Calculated properties

Within r²SCAN with HSE06's shift, a-Te55Si45 (remark: a learned potential made the glass) is found to have a refractive index (1550 nm) of 3.076.